Compound; Symmetry; System; Method; Remark; Result
hexagonal lanthanum indium oxide; P6_3/mmc; -; DFT (r2SCAN); -; "minimum optical phonon frequency ω_min at the Γ point (imaginary modes negative) 70.89 cm-1; mean clamped-ion dielectric constant 4.179; directionally averaged long-wavelength refractive index 2.044; refractive index difference ne − no -0.025"
trigonal KTlBaF6; P-31c; -; DFT (r2SCAN); -; "nearest-neighbour Tl–F distance 2.18 Å; nearest-neighbour Ba–F distance 2.61 Å; nearest-neighbour K–F distance 2.62 Å"
C6H14CuN2O6; P21; -; r2SCAN+rVV10; -; "C 2p orbital occupancy per atom 2.4; occupied C 2p band center relative to the valence band maximum -5.86 eV; O 2p orbital occupancy per atom 4.8; occupied O 2p band center relative to the valence band maximum -4.61 eV"
orthorhombic barium difluoride; -; Ba-site vacancy (V_Ba); r2SCAN with HSE06 band edges; -; "(1-/2-) double acceptor level above the valence band 2.59 eV; (1-/2-) double acceptor level below the conduction band 6.53 eV"
orthorhombic BiInTe; Pnma; hole carriers; HSE06 + spin-orbit coupling; -; "Seebeck coefficient (1e+18 cm⁻³ doping, 900 K) -107 uV/K; Seebeck coefficient (1e+19 cm⁻³ doping, 900 K) 88 uV/K; Seebeck coefficient (1e+20 cm⁻³ doping, 900 K) 218 uV/K; Seebeck coefficient (1e+21 cm⁻³ doping, 900 K) 67 uV/K"
orthorhombic Ca2Au3In4Si2; Cmmm; -; DFT (r2SCAN); metallic, and in good metals electrons carry most of the heat; "Pugh's ductility index (B/G) 2.79; vl 3.73 km/s; speed of sound (transverse waves) 1.84 km/s; average speed of sound 2.06 km/s; θ_Debye 217 K; minimum lattice thermal conductivity 0.51 W/mK"
monoclinic K4Co7O16; P2_1; -; PET-OMat-S (machine-learned potential); without LO-TO splitting; highest phonon wavenumber at q = 0 (without LO–TO splitting) 619 cm-1
orthorhombic Zn2PN3; Cmc2_1; -; r2SCAN+rVV10; no self-trapped carrier was found; stabilisation energy of the self-trapped hole relative to the delocalised hole 0.00 eV
Zr6PTe2; P-62m; -; DFT (r2SCAN); -; "ε2^inter(0.5 eV) 65; ε2^inter(0.75 eV) 34; ε2^inter(1 eV) 26; ε2^inter(1.25 eV) 28; ε2^inter(1.5 eV) 34; ε2^inter(2 eV) 30"
tetragonal Ca2InSnN; P4/mmm; -; DFT (r2SCAN); -; resistivity × MFP, worst axis 27.2 ×10⁻¹⁶ Ω m²
hexagonal TiNiP2; P6_3/mmc; -; r2SCAN, for the best-conducting or the mean polarisation; above a zero of ε1 at 1.54 eV that is too damped to count; energy ħω_pl of the lowest plasma resonance (highest-conductivity or mean polarisation) 21.03 eV
tetragonal Li2Sc2PdPtAl2; P-4m2; -; DFT (r2SCAN); -; "partial DOS of Sc 3d states at EF per eV and Sc atom 1.40; partial DOS of Pd 4d states at EF per eV and Pd atom 0.24; partial DOS of Pt 5d states at EF per eV and Pt atom 0.29; partial DOS of Al 3p states at EF per eV and Al atom 0.94"